DFT results

When 1T-HfSe₂ is calculated with rev-vdW-DF2, the cell volume (Z = 1) is 74.48 Å³.
We ran r2SCAN+rVV10 on H2 O1 Sn2 [#12] and found that its volume of the unit cell (20 atoms) is 326.7 Å³.